Simulation summary

With DFT-r2SCAN, we obtain for Ti3Pt4Si4 (titanium platinum silicide) (space group Immm, #71) a unit cell volume (Z = 2) of 333.1 Å³ and a volume per atom of 15.14 Å³.

With r²SCAN+rVV10, we obtain for Rb3Np3ZrS8 (rubidium neptunium zirconium sulfide) (space group R-3m, #166) a unit cell volume (hexagonal axes) of 1314 Å³ and a number of atoms in the cell of 45.

Calculations on F3Ga6IO13Sn (space group Cm, #8) with optB86b-vdW yield a volume of the unit cell (48 atoms) of 520.8 Å³.

Calculations on intermetallic AuCuSn2 (space group P-6m2, #187) with PET-OMat-S (machine-learned potential) yield a cell volume V of 172.8 Å³ and a number of atoms in the cell of 8.

With DFT-r2SCAN, we obtain for intermetallic Hf4Rh5In (space group P4/mmm, #123) a cell volume V of 171.1 Å³ and a number of formula units Z of 1.

With MACE-MPA-0 (machine-learned potential), we obtain for AlAs2In2Sb (space group I-4m2, #119) a unit-cell volume of 351.6 Å³ and a number of atoms in the cell of 12.

Calculations on BN2Sc (space group Cm, #8) with rVV10 yield a unit cell volume of 314.3 Å³ and a number of atoms in the cell of 32.

With MACE-MPA-0 (machine-learned potential), we obtain for MgAl5 (space group P2/m) a unit-cell volume of 104.0 Å³ and a number of formula units Z of 1.

Calculations on naquite (iron monosilicide) with SevenNet-0 (machine-learned potential) yield a unit cell volume (8 atoms) of 88.04 Å³.

Calculations on Co3Ga2B2 (cobalt gallium boride) (space group Cmmm, #65) with HISS yield a unit cell volume (14 atoms) of 132.1 Å³.

With DFT-PBE, we obtain for CdZnS2 (cadmium zinc sulfide) (space group P-4m2, #115) a unit cell volume (4 atoms) of 91.92 Å³.

Calculations on BCa3N3 (space group P4/mmm, #123) with r²SCAN0 yield a cell volume of 102.3 Å³ and a number of atoms in the cell of 7.

Calculations on MgNbVO2F8 (space group Cm) with BEEF-vdW yield a cell volume (26 atoms) of 413.7 Å³ and a volume per atom of 15.91 Å³.

With SG4, we obtain for CdCu2O4Si (space group Pmn21, #31) a cell volume of 187.7 Å³ and a number of formula units Z of 2.

Calculations on SrLaNiH5 (strontium lanthanum nickel hydride) (space group P21/m, #11) with DFT-r2SCAN yield a cell volume V (16 atoms) of 194.9 Å³.

With DFT-r2SCAN, we obtain for intermetallic Sc2Ir (space group I4/mcm, #140) a unit cell volume of 242.2 Å³ and a number of atoms in the cell of 12.